Task: estimate the r2SCAN result for Pd2ZrSc3 (P4/mmm, #123).
Answer: B_0 95 GPa

Task: estimate the PET-OMat-S (machine-learned potential) result for MoRuSi4C6 (P3m1, #156).
Answer: B_0 204 GPa